According to PBEsol, CuSn<sub>4</sub> (I4/mmm, No. 139) has a cell volume V of 234.3 Å³, a number of atoms in the cell of 10 and a volume per atom of 23.43 Å³.